First-principles data

Crystal & Symmetry & Theory & Unit cell volume [Å³] & Number of atoms in the cell & Volume per atom [Å³] \\
\hline
orthorhombic La$_2$Mn$_4$GeSiC$_2$ & Amm2 & r2SCAN & 330.0 & 20 & 16.50 \\